DFT results

With HISS, we obtain for TiZnNi6 [Cmmm] a unit cell volume (Z = 2) of 178.4 Å³ and a volume per atom of 11.15 Å³.

Calculations on Tl2SiO5 [Pnnm] with r2SCAN yield a volume of the unit cell of 499.8 Å³ and a number of formula units Z of 4.

Calculations on Ru4Sc3Sb [R-3m] with r2SCAN yield a unit cell volume (hexagonal axes, 24 atoms) of 389.0 Å³.

Calculations on ClO2F [P2_1/c] with r2SCAN+rVV10 yield a unit cell volume (16 atoms) of 241.3 Å³ and a volume per atom of 15.08 Å³.

With r2SCAN, we obtain for AgRhTe2 [R3m] a unit-cell volume (hexagonal axes, 12 atoms) of 301.7 Å³.

Calculations on ErSi [Cmcm] with HSEsol yield a volume of the unit cell (8 atoms) of 162.3 Å³.

With PBEsol, we obtain for Si2TeSe [Pm] a unit cell volume of 89.16 Å³ and a number of formula units Z of 1.

Calculations on NbGeO4 [Cmmm] with PBE yield a unit cell volume of 130.6 Å³ and a number of atoms in the cell of 12.

Calculations on Sn2LaNaO6 [P4/mmm] with PBEsol yield a cell volume of 132.1 Å³ and a number of formula units Z of 1.

With r2SCAN, we obtain for CdB4O7 [Pmn2_1] a unit cell volume (24 atoms) of 193.7 Å³.

Calculations on Pb5Hg [P-62m] with r2SCAN yield a volume of the unit cell (6 atoms) of 180.6 Å³ and a volume per atom of 30.10 Å³.

With r2SCAN, we obtain for CuAlS2 [P-4m2] a cell volume V of 73.32 Å³ and a number of formula units Z of 1.

With HSE06, we obtain for Zr3BN [R-3] a cell volume V (hexagonal axes, Z = 6) of 466.3 Å³.

Calculations on Mn2Ba2OSe2F2 [I4/mmm] with CHGNet 0.3.0 (machine-learned potential) yield a volume of the conventional unit cell of 375.0 Å³ and a number of atoms in the cell of 18.

Calculations on Ga2In6Te7S [Amm2] with LDA yield a volume of the unit cell of 888.6 Å³, a number of atoms in the cell of 32 and a volume per atom of 27.77 Å³.

With rVV10, we obtain for GeTiO3 [P2_1/m] a cell volume V (Z = 2) of 139.3 Å³ and a volume per atom of 13.93 Å³.

Calculations on NiMgP [Pnma] with r2SCAN yield a unit-cell volume (12 atoms) of 160.7 Å³.

With r2SCAN+rVV10, we obtain for CsRbCuBr4 [P21/m] a unit cell volume of 481.3 Å³ and a number of atoms in the cell of 14.

Calculations on Ru2MgSi [Fm-3m] with r2SCAN yield a unit cell volume (Z = 4) of 210.6 Å³ and a volume per atom of 13.16 Å³.

Calculations on NiGeO3 [R-3] with PBEsol yield a volume of the unit cell (hexagonal axes, Z = 6) of 286.8 Å³.

With LDA, we obtain for BiAlRbH [P3m1] a unit-cell volume (4 atoms) of 103.9 Å³ and a volume per atom of 25.98 Å³.

With vdW-DF-cx, we obtain for Ca2ZnNi2 [Immm] a volume of the conventional unit cell (10 atoms) of 185.7 Å³ and a volume per atom of 18.57 Å³.

With r2SCAN, we obtain for RuInSrO5 [Fmmm] a unit cell volume (64 atoms) of 1033 Å³ and a volume per atom of 16.14 Å³.

Calculations on CoMnCaSi2 [I-4m2] with r2SCAN yield a unit cell volume (10 atoms) of 158.2 Å³.

Calculations on CrPtO2 [R-3m] with r2SCAN+U yield a unit cell volume (hexagonal axes, Z = 3) of 133.9 Å³.

With MACE-MPA-0 (machine-learned potential), we obtain for AlNb2Mo3Co7 [R3m] a cell volume V (hexagonal axes) of 500.5 Å³ and a number of atoms in the cell of 39.

With r2SCAN, we obtain for BaSrSi3 [Amm2] a conventional cell volume (Z = 4) of 523.1 Å³.

With WC, we obtain for Li2NaKRb4Te4 [I-42m] a volume of the conventional unit cell of 864.1 Å³, a number of atoms in the cell of 24 and a volume per atom of 36.00 Å³.

With HISS, we obtain for Mn2SrSb2 [P-3m1] (remark: not the ground state; doubtful: it relaxed to a cell whose proportions differ from the given one's by over 8%) a cell volume V of 148.6 Å³, a number of atoms in the cell of 5 and a volume per atom of 29.73 Å³.

Calculations on NbBiSr2O6 [Amm2] with SevenNet-0 (machine-learned potential) yield a cell volume V of 486.9 Å³ and a number of formula units Z of 2.

Calculations on InPt [Pm-3m] with rVV10 yield a volume of the conventional unit cell (Z = 1) of 37.77 Å³ and a volume per atom of 18.89 Å³.

With vdW-DF3-opt2, we obtain for Pb2NaF5 [I4/mmm] a unit-cell volume (16 atoms) of 274.4 Å³ and a volume per atom of 17.15 Å³.